Simulation summary

With optB88-vdW, we obtain for CdCN2 (No. 166) a conventional cell volume (hexagonal axes, Z = 3) of 162.9 Å³ and a volume per atom of 13.58 Å³.
With DFT (PBEsol), we obtain for CuIrS2 (copper iridium sulfide) (No. 11) a unit cell volume of 143.1 Å³, a number of formula units Z of 2 and a volume per atom of 17.89 Å³.
With rigid-ion Morse (force field), we obtain for reidite (ZrSiO4) a unit cell volume (24 atoms) of 238.5 Å³.
With HSEsol, we obtain for Ba2SrTlO (barium strontium thallium oxide) (No. 123) a unit cell volume (5 atoms) of 152.3 Å³.
With r2SCAN meta-GGA, we obtain for HfSb (hafnium antimonide) (No. 194) a cell volume V of 193.5 Å³ and a number of formula units Z of 4.
Calculations on rock salt ScS (No. 225) with r2SCAN meta-GGA yield a unit cell volume (8 atoms) of 142.0 Å³.
With r2SCAN+rVV10, we obtain for C13H9CoNO5 (No. 15) a cell volume of 1227 Å³ and a number of atoms in the cell of 116.
Calculations on Rb2SrBeH6 (rubidium strontium beryllium hydride) (No. 36) with r2SCAN meta-GGA yield a unit cell volume of 768.0 Å³ and a number of atoms in the cell of 40.
Calculations on Na2MnO4 (sodium manganese oxide) (No. 227) with r2SCAN meta-GGA yield a unit cell volume (Z = 8) of 681.5 Å³.
Calculations on K2MgCl2I2 (I4/mmm) with DFT-LDA yield a conventional cell volume (14 atoms) of 409.1 Å³.
Calculations on K2SeO3 (P-3m1) with DFT-LDA yield a unit-cell volume of 212.2 Å³ and a number of formula units Z of 2.
Calculations on Cs2SnP2 (cesium tin phosphide) (No. 72) with r2SCAN meta-GGA yield a cell volume (20 atoms) of 755.0 Å³.
With SevenNet-l3i5 (machine-learned potential), we obtain for BaCdPt2In intermetallic (No. 22) a conventional cell volume of 496.5 Å³ and a number of atoms in the cell of 20.
Calculations on LaCo6As2 (lanthanum cobalt arsenide) (No. 123) with r2SCAN meta-GGA (remark: doubtful) yield a unit-cell volume (Z = 1) of 134.5 Å³.
With DFT-LDA, we obtain for Ag5AuIn2 (C222) a unit cell volume (Z = 2) of 274.7 Å³ and a volume per atom of 17.17 Å³.
With DFT (PBEsol), we obtain for Ru10SiGe (No. 12) a unit cell volume of 322.4 Å³ and a number of formula units Z of 2.
Calculations on Sr2Pt3GaGe4 (strontium platinum gallium germanide) (No. 115) with r2SCAN meta-GGA yield a unit cell volume (10 atoms) of 198.9 Å³ and a volume per atom of 19.89 Å³.
With CHGNet 0.3.0+D3(BJ) (machine-learned potential), we obtain for yavapaiite-type BaGeP2O8 a cell volume of 314.9 Å³, a number of atoms in the cell of 24 and a volume per atom of 13.12 Å³.
With HSE06 hybrid DFT, we obtain for 1:2 ordered perovskite Ba3MgTa2O9 a unit cell volume (Z = 1) of 204.8 Å³.
Calculations on CsBa3Ga5Se10Cl2 (No. 1) with r2SCAN+rVV10 yield a cell volume V (21 atoms) of 594.3 Å³.
Calculations on CsSeS (No. 2) with r2SCAN+rVV10 yield a unit cell volume of 211.1 Å³, a number of atoms in the cell of 6 and a volume per atom of 35.19 Å³.
With DFT (PBEsol), we obtain for Mg2La3YO8 (magnesium lanthanum yttrium oxide) (No. 38) a cell volume V of 362.5 Å³ and a number of formula units Z of 2.
Calculations on Ti2YS (titanium yttrium sulfide) (No. 160) with HSEsol yield a unit cell volume (hexagonal axes, Z = 3) of 235.9 Å³ and a volume per atom of 19.66 Å³.
Calculations on Ti7N3 (R3m) with r2SCAN meta-GGA yield a unit cell volume (hexagonal axes) of 386.4 Å³ and a number of formula units Z of 3.
Calculations on WC (tungsten carbide) (No. 194) with MACE-MPA-0 (machine-learned potential) yield a cell volume V (Z = 2) of 41.72 Å³.
Calculations on La3Ti2AlO9 (lanthanum titanium aluminum oxide) (No. 164) with DFT (PBE) yield a unit-cell volume (Z = 1) of 179.4 Å³ and a volume per atom of 11.96 Å³.
With MACE-MPA-0 (machine-learned potential), we obtain for Sc8ZrN6 (scandium zirconium nitride) (No. 148) a cell volume V (hexagonal axes) of 643.9 Å³, a number of formula units Z of 3 and a volume per atom of 14.31 Å³.
Calculations on AgSb (silver antimonide) (No. 38) with SevenNet-l3i5 (machine-learned potential) (remark: doubtful: it relaxed to a cell whose proportions differ from the given one's by over 8%) yield a cell volume V (Z = 6) of 281.1 Å³.
With DFT-LDA, we obtain for Ca2Rh3As (R-3m) a unit-cell volume (hexagonal axes, Z = 3) of 300.8 Å³.
With mBEEF, we obtain for WNi (Cmcm) a conventional cell volume (Z = 4) of 101.8 Å³.
Calculations on Ba2AgZn intermetallic (No. 123) with r2SCAN meta-GGA yield a unit cell volume (4 atoms) of 135.8 Å³.
Calculations on BaPbZr2O6 (barium lead zirconium oxide) (No. 123) with PET-OMat-S (machine-learned potential) yield a unit cell volume (10 atoms) of 149.4 Å³ and a volume per atom of 14.94 Å³.